Simulation summary

Crystal  Space group  System  Theory  Remark  Result
Zr6N(21-31) slab  P-31m, no. 162  -  r2SCAN  -  WF 3.55 eV
orthorhombic magnesium germanium nitride  -  -  r2SCAN  -  Fröhlich binding energy for holes 131 meV; binding energy Eb of the Frohlich electron polaron 58 meV
SrCoIrB2  I-4m2, no. 119  -  r2SCAN  -  intraband plasma frequency 2.10 eV; square root of the mean-square Fermi velocity 3.90 ×10⁵ m/s; ρ0λ product 47.3 ×10⁻¹⁶ Ω m²; ωp,min 1.73 eV; plasma frequency along the direction where it is highest 2.26 eV; resistivity–mean free path product along the best axis 41.1 ×10⁻¹⁶ Ω m²
Hf9TiIn2  P4/mmm  neutral H interstitial, 24-atom cell  mBEEF  -  density of electronic states g(E) within roughly 0.4 eV on either side of the Fermi level 0.978 states/eV per atom
BeZn3Se4  R3m, no. 160  Sb_Se defect (site 4 of 4), 1 in 16  HSE06  doubtful: the run may have ended in a false, metastable or unconverged electronic or spin state  calculated largest Eg near the Fermi energy 1.706 eV; total magnetic moment per cell 0.000 μB; maximum local spin moment 0.000 μB
CsGaSe2  C2/c, no. 15  -  PBEsol  -  static k value 9.1
Y2ZrAg3  P-3m1  -  PBEsol  -  lowest optical-branch frequency at the BZ center (negative for an imaginary mode) 48.70 cm^-1
Sr2Mg3Zn4  Cmce, no. 64  -  r2SCAN  -  EFG Vzz (Sr) 2.03 ×10²¹ V/m²; electric field gradient asymmetry η at the strontium nucleus 0.36; magnitude of the Sr quadrupole coupling constant 14.9 MHz; highest Sr NQR frequency 2.46 MHz
Co2CuAl  P4/mmm, no. 123  -  PBEsol+DMFT  -  largest persistent d-electron local moment in the paramagnet 0.405 μB; largest instantaneous d-electron local moment 1.417 μB; quasiparticle mass renormalization 1.715
Hf4Zr6Rh9AuGe2Bi8  P-4, no. 81  temperature: 300  Boltzmann equation in PET-MAD, on a structure that the potential relaxed and DFT didn't  -  mean lattice thermal conductivity κL at room temperature (BTE, machine learning potential) 4.66 W/mK; κL along the highest-κL direction (BTE, MLIP, 300 K) 5.36 W/mK; lattice thermal conductivity along the least conductive direction at room temperature (BTE, machine-learned potential) 4.31 W/mK; ratio of maximum to minimum directional lattice thermal conductivity at room temperature from the Boltzmann transport equation with a machine learning interatomic potential 1.24; average lattice thermal conductivity without isotope scattering at room temperature from the Boltzmann transport equation with a machine-learned interatomic potential 4.67 W/mK; average phonon linewidth-to-frequency ratio at room temperature from the Boltzmann transport equation with a machine-learned interatomic potential 0.66 %
NiRuZnGe  Pmmm, no. 47  -  r2SCAN  -  unscreened Drude ħω_p 4.72 eV; minimum unscreened plasma energy over polarizations 3.94 eV; first (lowest) plasmon energy 19.64 eV; plasmonic quality factor −ε1/ε2 at 633 nm 0.09; percentage of solar radiation absorbed by an opaque slab 44 %; visible transmittance T_vis at a film thickness of 10 nm 25 %
Zn3CrN4  Pmn21, no. 31  -  r2SCAN  -  stiffness coefficient c44 61.0 GPa; stiffness coefficient c55 63.4 GPa; stiffness coefficient c66 63.3 GPa
magnesium gallate (MgGa2O4)  Cmcm, no. 63  -  r²SCAN+rVV10  -  atomic volume 9.3 Å^3/atom
Mg3YZn3(0001) slab  P63/m, no. 176  4.5 Å film  r²SCAN+D3(BJ)-ATM  -  WF 3.96 eV
NaCuS  F-43m, no. 216  -  mBEEF  -  hole eff. mass (directional harmonic avg.) 0.564 m_0
ZrWSnS6  Cm  -  r²SCAN+D3(BJ)  -  mean distance between the tungsten site and the 6 closest atoms 2.431 Å